First-principles data

DFT-r2SCAN gives BaO2PU in Cmcm, No. 63 an electrons per atom (filled shells, Ba 5p) of 5.9, a band centre from the valence band top (filled shells, Ba 5p) of -12.42 eV, an electrons per atom (filled shells, U 6d) of 2.1, a band centre from the valence band top (filled shells, U 6d) of -3.91 eV, an electrons per atom (filled shells, U 5f) of 2.8 and a band centre from the valence band top (filled shells, U 5f) of -1.76 eV.
DFT-r2SCAN gives the Ta-Nb-V-Ru compound TaNbVRu in F-43m, No. 216 an electrons per atom (filled shells, Ru 4d) of 7.2 and a band centre from the Fermi level (filled shells, Ru 4d) of -3.23 eV.